Within r²SCAN + spin-orbit coupling, electrons as charge carriers in rubidium thallium oxide RbTlO₂ in R3̄m, no. 166 is found to have a peak thermoelectric power factor per relaxation time at 300 K of 2.3 ×10¹⁰ W/(m K² s), a peak thermoelectric power factor per relaxation time at 600 K of 6.2 ×10¹⁰ W/(m K² s) and a peak thermoelectric power factor per relaxation time at 900 K of 11 ×10¹⁰ W/(m K² s).
Within HSE06 + spin-orbit coupling, electrons as charge carriers in Hg₂Cd₃SeS₄ in I4̄m2, no. 119 is found to have a peak thermoelectric power factor per relaxation time at 300 K of 1.3 ×10¹⁰ W/(m K² s), a peak thermoelectric power factor per relaxation time at 600 K of 3.6 ×10¹⁰ W/(m K² s) and a peak thermoelectric power factor per relaxation time at 900 K of 6.3 ×10¹⁰ W/(m K² s).